Simulation summary

compound; functional; unit cell volume (Z = 2) [Å³]
kesterite-type CZTS; BEEF-vdW; 334.1